First-principles data

Formula & Space group & Case & Functional & Remark & Result & experiment \\
\hline
Cu$_3$Ta & Pm$\bar{3}$m & - & GGA-PBEsol & without LO-TO splitting & ω$_{max}$(Γ) 178 cm⁻¹ & - \\
diindium pentatelluride (In$_2$Te$_5$) & C2/m & nanosheet, N = 4 layers & LDA & - & surface electron affinity 4.37 eV & - \\
GaCuBeTe$_3$ & Cc & - & HSE & - & calculated minimum direct band gap 1.887 eV & - \\
CuBa$_2$O$_2$F & R$\bar{3}$m & holes & r2SCAN + spin-orbit coupling & The holes are so heavy that they may hop rather than move in bands, which the calculation assumes & Seebeck coefficient (1e+18 cm⁻³ doping, 300 K) 845 μV K⁻¹; Seebeck coefficient (1e+19 cm⁻³ doping, 300 K) 647 μV K⁻¹; Seebeck coefficient (1e+20 cm⁻³ doping, 300 K) 448 μV K⁻¹; Seebeck coefficient (1e+21 cm⁻³ doping, 300 K) 249 μV K⁻¹ & - \\
Pt$_2$TaLi & P4/mmm & - & GGA-PBEsol & - & mass per unit volume 16.87 g cm⁻³; average distance from each atom to its closest neighbor 2.620 Å; lattice parameter a 2.869 Å; mean bond length between the Ta site and its 12 nearest neighbours 2.798 Å & - \\
WIn$_3$O$_6$ & Amm2 & - & r²SCAN & - & V/N 16.1 Å³ per atom & - \\
InMg$_3$ & I4/mmm & - & r²SCAN & - & free-carrier plasma frequency 7.90 eV; Fermi-surface rms average of v$_F$ 12.0 ×10⁵ m/s; resistivity–mean free path product (ρλ) 9.79 ×10⁻¹⁶ Ω m²; lowest free-carrier plasma energy 7.86 eV; highest plasma frequency ω$_p$ in any direction 7.98 eV; product of bulk resistivity and mean free path (ρ$_{0λ}$) along the optimal axis 9.75 ×10⁻¹⁶ Ω m² & - \\
(Ga$_x$As$_{1-x}$)$_2$O$_3$ (x = 0.9375) & C2/m & chemically disordered alloy & r²SCAN & - & ΔE$_f$ -1.99 eV per atom & - \\
InAgSiS$_4$ & I$\bar{4}$ & - & r²SCAN & - & shear modulus μ 15 GPa; Young's modulus of elasticity 39.3 GPa & - \\
Cu$_8$Mg$_3$Sr & P3m1 & manganese on the magnesium site (next to 12 Cu and 4 Mg), sublattice concentration 1/9 & HSE & - & substitution energy 0.32 eV & - \\
NaCl-type erbium bismuthide & - & - & r2SCAN+rVV10 & - & shear modulus μ 40.1 GPa; Young's modulus of elasticity 99.2 GPa; lateral contraction ratio ν 0.24; mass per unit volume 10.4 g cm⁻³; bulk modulus 63.3 GPa; elastic anisotropy index Aᵁ 1.1 & - \\
Sr2TcO4 & I4/mmm & - & r²SCAN & - & mass per unit volume 5.73 g cm⁻³; decomposition energy (negative if stable) -19 meV atom⁻¹; atomisation energy per atom 5.65 eV per atom & - \\
alpha-silver(II) sulfate & C2/c & - & r²SCAN & - & conduction-band density-of-states effective mass 6.2 m_e; N$_C$ (300 K) 3.8e+20 per cm³; ΔE to next CB (same spin) 0.00 eV; energy separation to the opposite-spin conduction band minimum 0.02 eV; hole effective mass 2.5 m_e; density-of-states mass m$_d$* for holes 3.0 m_e & - \\
Gd$_2$Ba$_2$Si$_4$O$_{13}$ & C2/c & T = 300 K & r²SCAN & - & ω at 50% κ$_{ph}$ accumulation 46 cm⁻¹; ω at 90% κ$_{ph}$ accumulation 177 cm⁻¹ & - \\
Ca$_2$Ba$_2$Sb$_2$O & I4/mmm & - & diffusion Monte Carlo on cohesion (with LDA's fixed nodes) & - & atomisation energy per atom calculated with diffusion QMC 3.99 eV per atom & - \\
FeWP$_2$O$_8$ & P2$_1$/m & - & r2SCAN+U & - & largest on-site spin moment (sphere-integrated) 3.37 Bohr magnetons & - \\
NbCoSn & F-43m & - & r²SCAN & - & splitting of the top two valence bands 0.00 eV & - \\
Ta$_5$ZrC$_5$ & C2/m & - & r²SCAN & - & free-carrier plasma frequency 3.86 eV; Fermi-surface rms average of v$_F$ 4.93 ×10⁵ m/s; resistivity–mean free path product (ρλ) 18.0 ×10⁻¹⁶ Ω m²; lowest free-carrier plasma energy 3.41 eV; highest plasma frequency ω$_p$ in any direction 4.10 eV; product of bulk resistivity and mean free path (ρ$_{0λ}$) along the optimal axis 16.3 ×10⁻¹⁶ Ω m² & - \\
CsAgBaBr4 & P21/m & - & r2SCAN+rVV10 shifted to the HSE06 gap & - & refractive index n along [010] at λ = 589 nm 1.83; RI at 589 nm (vibration direction 39° from a) 1.85; index of refraction at 589 nm for light polarized 19° from the c-axis 1.88 & - \\
Rh$_4$Fe$_3$V & Pmma & - & r²SCAN & - & free-carrier plasma frequency 3.01 eV; Fermi-surface rms average of v$_F$ 2.45 ×10⁵ m/s; resistivity–mean free path product (ρλ) 17.1 ×10⁻¹⁶ Ω m²; lowest free-carrier plasma energy 2.71 eV; highest plasma frequency ω$_p$ in any direction 3.25 eV; product of bulk resistivity and mean free path (ρ$_{0λ}$) along the optimal axis 16.2 ×10⁻¹⁶ Ω m² & - \\
SnCdAsP & I2$_1$2$_1$2$_1$ & - & r2SCAN+rVV10 and r2SCAN & - & average electronic dielectric constant 12.31 & - \\
NbTaK$_2$O$_6$ & Imm2 & -2% isotropic strain within the (010) plane & optB86b-vdW & doubtful: the cell's symmetry or starting geometry may have kept it from a lower structure & calculated minimum direct band gap 1.850 eV & - \\
Na3SrEu2BiSb2 & Amm2 & - & r2SCAN+rVV10 shifted to the HSE06 gap & - & calculated absorption threshold measured from the band-gap energy 0.00 eV; direct-transition absorption coefficient α(589 nm) 13 per μm; ideal solar cell efficiency η (thickness L = 0.5 μm, direct absorption) 33.0 % & - \\
NbCr3Al2C2 & P3m1 & - & r2SCAN+rVV10 & - & V/N 11.8 Å³ per atom & - \\
AgRbSiCl$_6$ & P312 & at 4 GPa & HSE & - & dilatation ΔV/V -16.95 % & - \\
MnVTiN & I4mm & - & r²SCAN & - & D(E$_F$) 0.45 per eV per atom & - \\
silica (SiO$_2$) & C2 & under uniaxial strain of -0.75% in the [100] direction & HSE06+BSE & - & E$_B$ of the lowest-lying direct exciton 1.602 eV; RI at 589 nm (incl. excitons) 1.495 & unstrained SiO2 (amorphous, fused quartz): refractive index = 1.47 (approximate); unstrained SiO2 (α-quartz, P3121): exciton binding energy = 0.6 eV (single crystal, approximate, absorption edge minus first exciton peak) \\
Bi$_2$Rh & P2$_1$/c & holes & r2SCAN + spin-orbit coupling & The undoped crystal's own electrons and holes change the coefficient by 10 μV/K or more up to 10²⁰ per cm³ at 300 K, up to 10²¹ at 600 K and up to 10²¹ at 900 K, and the second set's often at heavier doping and lower temperature too. Those values, of which some even have their sign reversed, hang on the overlap, and on giving electrons and holes the same relaxation time. HSE06 gives these bands no gap & Seebeck coefficient (1e+18 cm⁻³ doping, 600 K) 0 μV K⁻¹; Seebeck coefficient (1e+19 cm⁻³ doping, 600 K) 3 μV K⁻¹; Seebeck coefficient (1e+20 cm⁻³ doping, 600 K) 23 μV K⁻¹; Seebeck coefficient (1e+21 cm⁻³ doping, 600 K) 80 μV K⁻¹ & - \\
ZnNiCoSc & F$\bar{4}$3m & - & r²SCAN & - & average QTAIM atomic volume of Sc 9.8 Å³; average QTAIM atomic volume of Co 14.9 Å³; average QTAIM atomic volume of Ni 15.3 Å³; average QTAIM atomic volume of Zn 13.6 Å³ & - \\
film of tetragonal GeO$_2$(100) on orthorhombic GdAlO$_3$(100) & - & - & r2SCAN+rVV10 with HSE06 band edges & 4f levels left out & valence band offset of the film with respect to the substrate -0.178 eV; conduction band offset of the film with respect to the substrate -3.26 eV & - \\
film of orthorhombic Si$_2$N$_2$O(110) on Ruddlesden-Popper Ba$_2$ZrS$_4$(001) & - & - & r2SCAN+rVV10 with HSE06 band edges & - & valence band offset of the film with respect to the substrate -0.554 eV; conduction band offset of the film with respect to the substrate 4.74 eV & - \\
GaLu$_2$ & I4/mmm & - & GGA-PBEsol & - & lowest optical-branch frequency at the BZ center (negative for an imaginary mode) 83.98 cm⁻¹; phonon-induced electrical resistivity parallel to the basal plane at room temperature 31.90 μΩ cm; c-axis electron-phonon resistivity at room temperature 89.50 μΩ cm; λ 0.393; 300 K electron mean free path 4.843 nm & - \\